First-principles data

InScN2 (space group R3m) was studied in WC, where its unit cell volume (hexagonal axes) equals 180.2 Å³, its number of atoms in the cell equals 12 and its volume per atom equals 15.02 Å³. Within HISS, V7Ge (space group Pm-3) is found to have a unit cell volume (Z = 1) of 103.7 Å³ and a volume per atom of 12.97 Å³. BAl4As4Sb (space group I-4m2) was studied in PBEsol, where its unit cell volume equals 442.1 Å³ and its number of formula units Z equals 2. Within r2SCAN, WMo2N3 (space group P-3m1) is found to have a unit cell volume of 120.6 Å³ and a number of formula units Z of 2. Within PET-OMAD-S (machine-learned potential), YCdCu (space group I4mm) is found to have a unit cell volume (6 atoms) of 120.0 Å³. NiHf2O5 (space group P-1) was studied in r2SCAN+U, where its unit cell volume equals 703.4 Å³ and its number of formula units Z equals 8. RuCu3Al4 (space group P4/mmm) was studied in PBEsol, where its unit cell volume (8 atoms) equals 103.4 Å³. Hf2TiS6 (space group C2/m) was studied in PBE+D3(BJ), where its unit cell volume equals 369.4 Å³ and its number of atoms in the cell equals 18. Ca2TiSnO6 (space group Fm-3m) was studied in HSE06, where its unit cell volume equals 485.0 Å³, its number of atoms in the cell equals 40 and its volume per atom equals 12.13 Å³. Within r2SCAN, Hf2MoWO10 (space group Cm) is found to have a unit cell volume of 378.6 Å³ and a number of formula units Z of 2. Within r2SCAN, Ca3Ag4Si3 (space group Pmc21) is found to have a unit cell volume of 1725 Å³ and a number of atoms in the cell of 80. Within r2SCAN, Nd4ZnS3 (space group I4/mmm) is found to have a unit cell volume (16 atoms) of 395.7 Å³ and a volume per atom of 24.73 Å³.